First-principles data

crystal; space group; theory; result
rhombohedral scandium indium nitride (ScInN2); R-3m; DFT-PBE; volume of the conventional unit cell (hexagonal axes, 12 atoms) 147.0 Å³
rhombohedral rhenium chloride (ReCl3); R-3m; vdW-DF3-opt2; "conventional cell volume (hexagonal axes) 1820 Å³; number of formula units Z 18"
cubic tin niobium oxide (Sn2Nb2O7); Fd-3m; r2SCAN+rVV10; "unit-cell volume 1187 Å³; number of formula units Z 8"
cubic intermetallic NbWMn2; Pm-3m; DFT (r2SCAN); "volume of the unit cell (Z = 4) 218.8 Å³; volume per atom 13.67 Å³"
cubic intermetallic FeNi; Pm-3m; AM05; "unit-cell volume 22.08 Å³; number of atoms in the cell 2"
tetragonal potassium lithium iron selenide (KLiFeSe2); I-4m2; DFT (r2SCAN); unit cell volume (Z = 2) 231.9 Å³
Fe5Ni; P-3m1; DFT (r2SCAN); "unit cell volume 69.60 Å³; number of atoms in the cell 6"
Cu2Sb-type Mn2Sb; -; DFT-PBE; "conventional cell volume 99.87 Å³; number of atoms in the cell 6; volume per atom 16.64 Å³"